Computed values

Task: estimate the PBEsol result for InAl2GaAsPSb2 [P1] (1 + 1 superlattice).
Answer: harmonic average of the effective mass of holes over crystal directions 0.143 m0

Task: estimate the r2SCAN result for Cs4Rb2O [I4/mmm].
Answer: largest local moment 0.02 Bohr magnetons, saturation magnetisation μ_0M_s 0.01 T and magnitude of the spin polarisation P at the Fermi energy 32 %

Q: What does r2SCAN with HSE06 band edges give for a Cr_Mg center in MgGe2O5 [No. 2] (remark: further charges may be stable)?
A: The number of unpaired electrons (q = +3) is 1, the number of unpaired electrons (q = +2) is 2, the number of unpaired electrons (q = +1) is 3 and the number of unpaired electrons (q = 0) is 4.

Q: What does r2SCAN+rVV10 give for Rb6OBr4 [R-3c]?
A: The band-gap shift per unit pressure is 125 meV/GPa, the theoretical volume deformation potential of the band gap a_V is -1.85 eV, the theoretical hydrostatic deformation potential of the lowest direct gap (dE/d ln V) is -1.85 eV and the bulk modulus under hydrostatic loading is 14.8 GPa.